{"compound": "AgAl₃Ca", "space_group": "I4mm, tetragonal", "method": "r²SCAN", "absorptive part of the interband relative permittivity at 3 eV": 21, "absorptive part of the interband relative permittivity at 5 eV": 3.6}
{"compound": "Mg₃Y₂Zn₂", "space_group": "C2/m, monoclinic", "method": "r²SCAN", "DOS(EF) [per eV per atom]": 0.74}
{"compound": "Ba₆I₃RhSe₂", "space_group": "C2/m, monoclinic", "method": "HSE", "computed energy gap [eV]": 0.00}
{"compound": "Mg4Rh2AlSi", "space_group": "P-6m2", "method": "r²SCAN", "CIELAB lightness L*": 78, "colour parameter a*": -1, "CIE b*": -4, "C*ab": 4}
{"compound": "MgO₃Sn₂", "space_group": "Pmn2₁, orthorhombic", "system": "-1% biaxial strain in the (001) plane", "method": "GGA-PBEsol", "volume [Å^3/atom]": 18.3}
{"compound": "zincblende zinc sulfide", "space_group": "F4̄3m, cubic", "lab value": "bulk modulus 76.9 GPa (sphalerite)", "method": "OFR2", "bulk modulus [GPa]": 78}
{"compound": "ZnCo2O4", "space_group": "Fd-3m", "system": "temperature: 300, grain: 1000", "method": "Boltzmann equation in r2SCAN", "Tr(κL)/3 at 300 K from DFT (r2SCAN) and the Boltzmann transport equation [W/(m·K)]": 57.82, "κ_lat along the lowest-conductivity axis (T = 300 K, BTE, r²SCAN) [W/(m·K)]": 57.82, "lattice thermal conductivity anisotropy ratio κ_max/κ_min at 300 K (BTE, r2SCAN)": 1.00, "average frequency-normalised phonon linewidth at 300 K (Boltzmann transport, r2SCAN) [%]": 0.32, "wave-like tunneling fraction of the lattice thermal conductivity at 300 K from the Boltzmann transport equation with r2SCAN [%]": 1.17, "orientationally averaged lattice thermal conductivity κ_lat for 1000 nm grains at 300 K from the Boltzmann transport equation with r2SCAN [W/(m·K)]": 43.96}
{"compound": "MnCo2", "space_group": "Cmcm", "method": "r²SCAN", "DOS(EF) [per eV per atom]": 0.44}
{"compound": "GeSb₅Y₈", "space_group": "I4̄, tetragonal", "method": "r2SCAN+rVV10", "Y 4d electron count per atom (filled states)": 2.1, "mean energy of the filled yttrium 4d states measured from the Fermi level [eV]": -2.44, "Ge 4s electron count per atom (filled states)": 1.4, "mean energy of the filled germanium 4s states measured from the Fermi level [eV]": -8.49, "Ge 4p electron count per atom (filled states)": 3.2, "mean energy of the filled germanium 4p states measured from the Fermi level [eV]": -2.18}
{"compound": "Cu₄K₂Sn₄Y₃", "space_group": "R3̄m, rhombohedral", "method": "r2SCAN+rVV10", "density [g/cm3]": 5.07, "signed distance to the hull of all other phases (positive above) [meV/atom]": 68, "cohesive energy per atom [eV atom⁻¹]": 3.95, "N(EF) [per eV per atom]": 0.47}
{"compound": "Ca3Y3ScS8", "space_group": "R-3m", "system": "(10-11) surface, ending in half a plane of S over Ca2YSc, 4 S and CaY2", "method": "r²SCAN", "workfunction [eV]": 4.11}
{"compound": "Nb5GaSb2", "space_group": "I4/mcm", "system": "(100) surface, ending in Nb over Sb", "method": "r²SCAN", "outward shift δz of outer Nb atoms with respect to mid-slab [Å]": -0.43}
{"compound": "CaMg₄Sn₅", "space_group": "P4/mmm, tetragonal", "method": "r²SCAN", "computed Eg^SOC [eV]": 0.00}
{"compound": "Ga₆Ir₅Ru", "space_group": "Immm, orthorhombic", "method": "r²SCAN", "bare plasma frequency ωpl [eV]": 5.29, "vF,rms [×10⁵ m/s]": 10.1, "product of resistivity and mean free path [×10⁻¹⁶ Ω m²]": 19.0, "ωp,min [eV]": 5.15, "plasma frequency along the direction where it is highest [eV]": 5.39, "resistivity–mean free path product along the best axis [×10⁻¹⁶ Ω m²]": 18.3}
{"compound": "AsNbSc", "space_group": "Pnma, orthorhombic", "method": "r²SCAN", "ΔHf [eV atom⁻¹]": -1.00}
{"compound": "Co₂Pd", "space_group": "P3̄m1, trigonal", "method": "r2SCAN with spin–orbit coupling", "cobalt orbital moment m_orb for S ∥ c [Bohr magnetons]": 0.089, "palladium orbital moment m_orb for S ∥ c [Bohr magnetons]": 0.020, "orbital moment of Co for a-axis magnetisation [Bohr magnetons]": 0.079}
{"compound": "CsPr(SO4)2", "space_group": "Pnna", "method": "r²SCAN", "m*h,a [mₑ]": 2.6, "mh* along c [mₑ]": 4.8}
{"compound": "C₂NdPa", "space_group": "P2/m, monoclinic", "method": "HSE", "remark": "4f moments left out; the magnetic order is undecided", "net magnetization [μB/atom]": 0.08}
{"compound": "ClLuSe", "space_group": "Pmmn, orthorhombic", "method": "PET-OMat-S+D3(BJ) (machine-learned potential)", "remark": "without LO-TO splitting", "highest optical phonon frequency at Γ [cm⁻¹]": 250}
{"compound": "LiO₃Sc₂", "space_group": "Immm, orthorhombic", "method": "r²SCAN", "remark": "54% if the elements aren't told apart", "fraction of the Wulff shape covered by the predominant {hkl} family [%]": 47}
{"compound": "Al₇GaN₈", "space_group": "Cm, monoclinic", "system": "hole carriers", "method": "HSE06 with spin–orbit coupling", "absolute Seebeck coefficient S(T = 900 K) at doping level N = 1e+18 cm⁻³ [μV K⁻¹]": 751, "absolute Seebeck coefficient S(T = 900 K) at doping level N = 1e+19 cm⁻³ [μV K⁻¹]": 553, "absolute Seebeck coefficient S(T = 900 K) at doping level N = 1e+20 cm⁻³ [μV K⁻¹]": 359, "absolute Seebeck coefficient S(T = 900 K) at doping level N = 1e+21 cm⁻³ [μV K⁻¹]": 193}
{"compound": "LiAg2NbSe4", "space_group": "P-42m", "method": "HSE", "computed lowest direct bandgap [eV]": 2.07, "computed Eg^SOC [eV]": 1.90}
{"compound": "CsFe(SO4)2", "space_group": "P-3m1", "method": "r2SCAN+U", "paramagnetic Curie temperature θp [K]": -61}
{"compound": "InLa₃NiS₇", "space_group": "P6₃, hexagonal", "system": "at 300 K", "method": "r²SCAN", "a-axis κph within one 100 nm crystallite [W/(m·K)]": 0.76, "lattice contribution to the thermal conductivity along b within one grain of size 100 nm [W/(m·K)]": 0.76, "intragrain lattice thermal conductivity along c for a grain size of 100 nm [W/(m·K)]": 1.2}
{"compound": "(001) AsSe₂ surface", "space_group": "C2, monoclinic", "system": "terminated by Se over Se and As, from the bulk band edges", "method": "r2SCAN+rVV10", "surface ionization energy [eV]": 5.24}
{"compound": "Ni2Cu", "space_group": "P-3m1", "system": "(01-11) surface", "method": "r²SCAN", "workfunction [eV]": 4.86}
{"compound": "C₂Cr₂GaTi", "space_group": "P6₃/mmc, hexagonal", "system": "double counting: fixed, bands: r2scan, kelvin: 600", "method": "r2SCAN+DMFT at 600 K with a fixed double counting, paramagnetic", "DMFT spectral gap in the paramagnetic state [eV]": 0.0, "largest screened local moment along one axis from paramagnetic DMFT [Bohr magnetons]": 0.81, "highest DMFT-calculated instantaneous local moment along the quantization axis [Bohr magnetons]": 2.08}
{"compound": "CdNi₄Y", "space_group": "F4̄3m, cubic", "system": "-1% biaxial strain in the (001) plane", "method": "PET-OMat-S (machine-learned potential)", "volume [Å^3/atom]": 14.3}
{"compound": "Ni₄Sn₂YZn", "space_group": "R3̄m, rhombohedral", "method": "r²SCAN", "absorptive part of the interband relative permittivity at 0.5 eV": 73, "absorptive part of the interband relative permittivity at 0.75 eV": 41, "absorptive part of the interband relative permittivity at 1 eV": 25, "absorptive part of the interband relative permittivity at 1.25 eV": 20, "absorptive part of the interband relative permittivity at 1.5 eV": 16, "absorptive part of the interband relative permittivity at 2 eV": 13}
{"compound": "beta-silicon carbide", "lab value": "band gap 2.2 eV (β (cubic, diamond-type))", "method": "HSE", "computed energy gap [eV]": 2.25}
{"compound": "Br₂FSnTl", "space_group": "P2₁/m, monoclinic", "method": "r2SCAN+rVV10 shifted to the HSE06 gap", "energy at which direct absorption first reaches 1 per micrometre [eV]": 3.52, "computed excess of the optical onset over the energy gap [eV]": 0.27, "energy at which direct absorption first reaches 10 per micrometre [eV]": 3.82, "direct optical absorption coefficient α at λ = 589 nm [per μm]": 0.00, "ideal solar cell efficiency η (thickness L = 0.5 μm, direct absorption) [%]": 1.1}
{"compound": "tetragonal Sr₂ZnN₂(001) with a tetragonal MoSi₂(110) overlayer", "method": "r2SCAN+rVV10", "shortest interfacial contact distance [Å]": 1.92, "interfacial dipole shift [eV]": 2.83}